Within HSE06, Sr<sub>5</sub>GeP<sub>2</sub> [Pnma] is found to have a total magnetic moment of 0.00 μB per formula unit.
Within PBEsol, the Co-Ni-Ir-Cu compound Co<sub>4</sub>NiIrCu<sub>2</sub> [P2/m] (remark: another spin order may be lower) is found to have a net moment of 7.42 μB/formula unit.
Within r²SCAN, RbSrI<sub>3</sub> (rubidium strontium iodide) [Cmcm] is found to have a net moment per formula unit of 0.00 μB.
Within r2SCAN+rVV10, C<sub>15</sub>H<sub>17</sub>ClCuN<sub>2</sub>O<sub>2</sub> [P-1] is found to have a net moment per formula unit of 0.00 μB.
Sr<sub>2</sub>CoUO<sub>6</sub> (strontium cobalt uranium oxide) [P2<sub>1</sub>/c] was studied in r2SCAN+U, where its total spin moment equals 0.00 μB/formula unit.
Within r²SCAN, TbNi2Ir3 [P6/mmm] (remark: 4f moments left out) is found to have a magnetic moment per formula unit of 0.00 μB.
Within r²SCAN, Fe<sub>4</sub>CoSi (iron cobalt silicide) [P4/mmm] is found to have a net magnetic moment per formula unit of 0.00 μB.
Within r²SCAN, CaMg2 [P63/mmc] is found to have a net magnetic moment of 0.00 μB per formula unit.
Within r²SCAN, NbNi5Ga4 [R-3m] (remark: the magnetic order is undecided) is found to have a magnetic moment of 0.00 μB per formula unit.
Within r2SCAN+rVV10, TlMo<sub>3</sub>S<sub>3</sub> (thallium molybdenum sulfide) [P6<sub>3</sub>/m] is found to have a magnetic moment per formula unit of 0.00 μB.
Fe5CoGa2 [Pbam] was studied in WC, where its net magnetic moment equals 13.24 μB/formula unit.
Within r2SCAN+rVV10, BiSbTe [Pnma] is found to have a total magnetic moment of 0.00 μB per formula unit.
Within r²SCAN, CsCoO2 [Fd-3m] is found to have a magnetic moment of 4.0 μB per formula unit.
Within r2SCAN+rVV10, CsKIn2F6 [Pc] is found to have a magnetic moment per formula unit of 0.00 μB.
Within PBEsol, Ti<sub>5</sub>Co<sub>2</sub>AlC<sub>5</sub> (titanium cobalt aluminum carbide) [P4/mmm] is found to have a total spin moment of 0.00 μB/formula unit.
ReFePtNi [Pmmm] was studied in PBE (remark: not the ground state), where its net moment equals 2.26 μB per formula unit.